MnLi2KF6 in R-3 by r2SCAN+U -> unit cell volume (hexagonal axes) 714.0 Å³, number of formula units Z 6
wurtzite GaP in P63mc by DFT-PBE -> unit cell volume 83.45 Å³, number of formula units Z 2, volume per atom 20.86 Å³
CsFrAt2 in P4/mmm by optB88-vdW -> unit cell volume 206.8 Å³, number of atoms in the cell 4
CPNF2 in Pmn21 by r2SCAN+D4 -> unit cell volume 163.8 Å³, number of atoms in the cell 10
Nb4Ta3Hf in P4/mmm by HISS -> unit cell volume (Z = 1) 148.2 Å³
CdSrCs2Cl6 in Fm-3m by DFT (r2SCAN) -> unit cell volume 1299 Å³, number of atoms in the cell 40
PbF3 in Fm-3m by PET-MAD-S 1.6 (machine-learned potential) -> unit cell volume 738.2 Å³, number of formula units Z 8
Ti5Co4Ga in P4/mmm by DFT (r2SCAN) -> unit cell volume (10 atoms) 138.1 Å³
Al3RhY3Ge2 in P-62m by DFT (r2SCAN) -> unit cell volume 176.9 Å³, number of atoms in the cell 9
Ta2HfB6 in P6/mmm by DFT (r2SCAN) -> unit cell volume (9 atoms) 84.15 Å³, volume per atom 9.350 Å³
Al2Zn6Mg in Immm by DFT (r2SCAN) -> unit cell volume 283.9 Å³, number of atoms in the cell 18
C17H15N3OS in P-1 by r2SCAN+rVV10 -> unit cell volume 680.1 Å³, number of atoms in the cell 74
In7Cu16SbO32 in C2 by r2SCAN+U -> unit cell volume (112 atoms) 1158 Å³
AuIrRa6 in R3 by DFT (r2SCAN) -> unit cell volume (hexagonal axes, Z = 3) 1373 Å³
Zr3GeN in Cmcm by hybrid DFT (HSE06) -> unit cell volume (20 atoms) 333.8 Å³, volume per atom 16.69 Å³
VWCN in P3m1 by MACE-MPA-0 (machine-learned potential) -> unit cell volume 38.43 Å³, number of atoms in the cell 4